Task: estimate the HSE result for Zn on Al's site in amorphous Al2SiO5 (remark: this method missed its lab check; a learned potential made the glass; HSE06 spreads holes too much in silica; only 2 of 6 sites gave a value).
Answer: standard deviation over sites of the vertical level above valence band (charge -1 to 0) 0.11 eV

Task: estimate the HSE result for a Ta atom occupying a La site (Ta_La) in LaAlO3 glass (remark: this method missed its lab check; a learned potential made the glass).
Answer: standard deviation over sites of the vertical level above valence band (charge +1 to +2) 0.45 eV, standard deviation over sites of the vertical level above valence band (charge 0 to +1) 0.72 eV and standard deviation over sites of the vertical level above valence band (charge -1 to 0) 0.30 eV

Task: estimate the HSE result for a S atom occupying a N site (S_N) in Si2N2O glass (remark: this method missed its lab check in oxides; a learned potential made the glass; only 2 of 6 sites gave a value).
Answer: standard deviation over sites of the vertical level above valence band (charge +1 to 0) 0.30 eV

Q: What does HSE give for an Au atom occupying an Al site (Au_Al) in Al3NO3 glass (remark: this method missed its lab check in oxides; a learned potential made the glass)?
A: The standard deviation over sites of the vertical level above valence band (charge 0 to -1) is 0.58 eV, the standard deviation over sites of the vertical level above valence band (charge -1 to 0) is 0.42 eV, the standard deviation over sites of the vertical level above valence band (charge -1 to -2) is 0.65 eV and the standard deviation over sites of the vertical level above valence band (charge -2 to -1) is 0.35 eV.

Task: estimate the HSE result for a S atom occupying a Ta site (S_Ta) in Ta2O5 glass (remark: this method missed its lab check; a learned potential made the glass).
Answer: standard deviation over sites of the vertical level above valence band (charge 0 to -1) 0.21 eV and standard deviation over sites of the vertical level above valence band (charge -1 to 0) 0.13 eV

Task: estimate the HSE result for Ge on Hf's site in amorphous HfSiO4 (remark: this method missed its lab check; a learned potential made the glass; only 2 of 6 sites gave a value).
Answer: standard deviation over sites of the vertical level above valence band (charge +1 to 0) 0.09 eV

Task: estimate the HSE result for Ge on Sc's site in amorphous Sc2O3 (remark: this method missed its lab check; a learned potential made the glass).
Answer: standard deviation over sites of the vertical level above valence band (charge 0 to +1) 0.21 eV, standard deviation over sites of the vertical level above valence band (charge 0 to -1) 0.23 eV and standard deviation over sites of the vertical level above valence band (charge -1 to 0) 0.17 eV

Task: estimate the HSE result for a C atom occupying an O site (C_O) in In2O3 glass (remark: this method missed its lab check; a learned potential made the glass).
Answer: standard deviation over sites of the vertical level above valence band (charge -2 to -1) 0.27 eV

Task: estimate the HSE result for a Ge atom occupying a Si site (Ge_Si) in ZrSiO4 glass (remark: this method missed its lab check; a learned potential made the glass).
Answer: standard deviation over sites of the vertical level above valence band (charge -1 to 0) 0.63 eV and standard deviation over sites of the vertical level above valence band (charge -2 to -1) 0.46 eV

Task: estimate the HSE result for S on O's site in amorphous Nb2O5 (remark: this method missed its lab check; a learned potential made the glass).
Answer: standard deviation over sites of the vertical level above valence band (charge +1 to +2) 1.10 eV, standard deviation over sites of the vertical level above valence band (charge +1 to 0) 0.29 eV, standard deviation over sites of the vertical level above valence band (charge 0 to +1) 0.21 eV and standard deviation over sites of the vertical level above valence band (charge -1 to 0) 0.21 eV

Task: estimate the HSE result for a C atom occupying an O site (C_O) in La2O3 glass (remark: this method missed its lab check; a learned potential made the glass).
Answer: standard deviation over sites of the vertical level above valence band (charge -2 to -1) 0.12 eV

Task: estimate the HSE result for an Ag interstitial (Ag_i) in Y2O3 glass (remark: this method missed its lab check; a learned potential made the glass; only 2 of 5 sites gave a value).
Answer: standard deviation over sites of the vertical level above valence band (charge +1 to 0) 0.50 eV

Q: What does HSE give for a Ga atom occupying a Hf site (Ga_Hf) in HfO2 glass (remark: this method missed its lab check; a learned potential made the glass)?
A: The standard deviation over sites of the vertical level above valence band (charge 0 to -1) is 0.23 eV, the standard deviation over sites of the vertical level above valence band (charge -2 to -1) is 0.51 eV, the standard deviation over sites of the vertical level above valence band (charge -2 to -3) is 0.43 eV and the standard deviation over sites of the vertical level above valence band (charge -3 to -2) is 0.46 eV.

Task: estimate the HSE result for Zr on Si's site in amorphous Si3N4 (remark: this method missed its lab check in oxides; a learned potential made the glass).
Answer: standard deviation over sites of the vertical level above valence band (charge -1 to 0) 0.22 eV

Q: What does HSE give for the N vacancy (V_N) in Si4N2O5 glass (remark: this method missed its lab check in oxides; a learned potential made the glass; HSE06 spreads holes too much in silica)?
A: The standard deviation over sites of the vertical level above valence band (charge +2 to +1) is 1.85 eV, the standard deviation over sites of the vertical level above valence band (charge 0 to +1) is 0.67 eV, the standard deviation over sites of the vertical level above valence band (charge 0 to -1) is 0.26 eV and the standard deviation over sites of the vertical level above valence band (charge -1 to 0) is 0.52 eV.

Task: estimate the HSE result for Ni on Te's site in amorphous TeO2 (remark: this method missed its lab check; a learned potential made the glass).
Answer: standard deviation over sites of the vertical level above valence band (charge +1 to 0) 0.33 eV and standard deviation over sites of the vertical level above valence band (charge -1 to -2) 0.26 eV